DFT results

With r2SCAN, we obtain for Ag3AuS2 in I4_132, No. 214 a vibrational entropy at 50 K of 63.6 J/(mol K), a vibrational entropy at 100 K of 130.8 J/(mol K), a vibrational entropy at 200 K of 218.4 J/(mol K), a vibrational entropy at 298 K of 274.8 J/(mol K), a vibrational entropy at 600 K of 376.8 J/(mol K) and a vibrational entropy at 1000 K of 453.0 J/(mol K).
With r2SCAN, we obtain for cubic SrSi2 a vibrational entropy at 50 K of 8.7 J/(mol K), a vibrational entropy at 100 K of 28.8 J/(mol K), a vibrational entropy at 200 K of 64.2 J/(mol K), a vibrational entropy at 298 K of 90.0 J/(mol K), a vibrational entropy at 600 K of 139.5 J/(mol K) and a vibrational entropy at 1000 K of 177.0 J/(mol K).